First-principles data

We ran r2SCAN on lead hafnium oxide (PbHf2O6) (No. 150) and found that its magnetic moment is 0.00 μB per formula unit. We ran optB86b-vdW on Ta2TeSe (P-6m2) and found that its magnetic moment is 0.00 μB per formula unit. We ran r2SCAN+rVV10 on InPSe2S2 (C2) and found that its magnetic moment is 0.00 μB per formula unit. We ran HSEsol on potassium sodium phosphide (KNa2P) (No. 59) and found that its magnetic moment is 0.00 μB per formula unit. When barium silver sulfide (Ba3Ag4S5) (No. 2) is calculated with r2SCAN+rVV10, the magnetic moment is 0.00 μB per formula unit. We ran r2SCAN on LiNiSb (F-43m) and found that its magnetic moment is 0.00 μB per formula unit. We ran PBEsol on MnFe4Co2Ni intermetallic (No. 139) (remark: another spin order may be lower) and found that its magnetic moment is 16.61 μB per formula unit. When hafnium tantalum titanium oxide (HfTa2TiO8) (No. 35) is calculated with PBE (remark: another spin order may be lower), the magnetic moment is 1.88 μB per formula unit. We ran r2SCAN on Ca3CdPb2 (P4/nmm) and found that its magnetic moment is 0.00 μB per formula unit. We ran r2SCAN on Zn3TeSe2 (No. 9) and found that its magnetic moment is 0.00 μB per formula unit. We ran r2SCAN on rubidium copper chromium oxide (RbCuCr2O8) (No. 12) (remark: the magnetic order is undecided) and found that its magnetic moment is 2.00 μB per formula unit. We ran r2SCAN+rVV10 on Na2Ta3O6 (P6322) and found that its magnetic moment is 0.00 μB per formula unit. When scandium gallium nitride (ScGaN2) (No. 26) is calculated with r2SCAN, the magnetic moment is 0.00 μB per formula unit. When Fr3InCl6 (R-3c) is calculated with r2SCAN+rVV10, the magnetic moment is 0.00 μB per formula unit. We ran r2SCAN on lanthanum iron cobalt oxide (La2FeCoO6) (No. 14) and found that its magnetic moment is 1.0 μB per formula unit. We ran r2SCAN+U+rVV10 on CsTlWBr6 (P-31c) and found that its magnetic moment is 2.00 μB per formula unit.